DFT results

Task: estimate the r2SCAN+rVV10 result for the (001) surface of CaCdPd2Sn4O12 (Pmmm).
Answer: surface energy 1.6 J/m2

Q: What does PET-OMAD-S (machine-learned potential) give for a KBiSeTe(11-20) slab (R3m) (film thickness 8.7 Å)?
A: The surface energy is 0.3 J/m2.

Task: estimate the r2SCAN meta-GGA result for a MnFe4Ga(1-11) slab (P-1).
Answer: surface energy 2.1 J/m2

Task: estimate the DFT (PBEsol) result for the (100) surface of SrScIn (P4/nmm) (7.4 Å film).
Answer: surface energy 0.9 J/m2

Task: estimate the r2SCAN meta-GGA result for the (101) surface of Y2CrNiSi4 (Pmmn).
Answer: surface energy 1.6 J/m2

Task: estimate the MACE-MPA-0 (machine-learned potential) result for the (001) surface of YPt2Ge (Pnma) (8.3 Å film).
Answer: surface energy 1.3 J/m2

Q: What does r2SCAN meta-GGA give for an Y2ScIrS6(110) slab (P2_1/c)?
A: The surface energy is 0.9 J/m2.

Q: What does r2SCAN meta-GGA give for a TiAsSe(010) slab (Immm) (terminated by a half-occupied layer of As over TiSe)?
A: The surface energy is 0.6 J/m2.

Q: What does r2SCAN+rVV10 give for a Gd6FeBi2(10-10) slab (P-62m) (terminated by Gd over Bi)?
A: The surface energy is 1.0 J/m2.

Q: What does r2SCAN meta-GGA give for a Mg15PdHf8O32(2-11) slab (P1)?
A: The surface energy is 1.0 J/m2.

Task: estimate the r2SCAN meta-GGA result for an Y7V8AsO32(101) slab (I-4).
Answer: surface energy 0.9 J/m2

Q: What does r2SCAN meta-GGA give for a CuAuBe2(210) slab (Fm-3m)?
A: The surface energy is 1.6 J/m2.

Task: estimate the r2SCAN meta-GGA result for a SrSmAlO4(001) slab (I4mm) (remark: may be polar).
Answer: surface energy 1.2 J/m2

Task: estimate the r2SCAN meta-GGA result for a Sr2Pd2Au15(0001) slab (R-3m).
Answer: surface energy 1.0 J/m2

Task: estimate the r2SCAN meta-GGA result for a tetragonal platinous sulfide(112) slab.
Answer: surface energy 1.1 J/m2

Q: What does r2SCAN meta-GGA give for a PdCu4(010) slab (C2/m) (film thickness 3.7 Å)?
A: The surface energy is 1.7 J/m2.